Q: What does r²SCAN give for ScTa2N3 (R-3m)?
A: The net spin moment is 0.00 μB/atom.

Q: What does r²SCAN give for triclinic Pd-Zn compound Pd13Zn2 (No. 2)?
A: The net spin moment is 0.16 μB/atom.

Task: estimate the r²SCAN result for monoclinic Ba4O(O2)3 (No. 12).
Answer: net spin moment 0.00 μB/atom

Q: What does r²SCAN give for trigonal potassium silver cadmium fluoride K3AgCd2F9 (No. 164)?
A: The net spin moment is 0.07 μB/atom.

Q: What does GGA-PBEsol give for tetragonal Sc-Ti-Ru-Co compound ScTiRuCo (No. 99)?
A: The net spin moment is 0.04 μB/atom.

Q: What does HSE12s give for the (001) surface of monoclinic calcium rhodium fluoride Ca2RhF8 (No. 12) (t_film = 12.7 Å)?
A: The net spin moment is 0.09 μB/atom.

Q: What does r²SCAN give for hexagonal ytterbium palladium arsenide YbPdAs (No. 189)?
A: The net spin moment is 0.13 μB/atom.

Task: estimate the r2SCAN+rVV10 result for monoclinic Rh2PdPtIn2Sb2 (No. 10).
Answer: net spin moment 0.00 μB/atom